crystal & space group & method & result \\
\hline
SrLa2ZnO5 & I4/mcm, No. 140 & DFT (PBEsol) & static dielectric constant ε0 64.4 \\
HgCd2Te3 & Cmc21, No. 36 & r2SCAN+rVV10 & average vibrational frequency of the mercury atoms 58 1/cm; average vibrational frequency of the cadmium atoms 94 1/cm; average vibrational frequency of the tellurium atoms 108 1/cm \\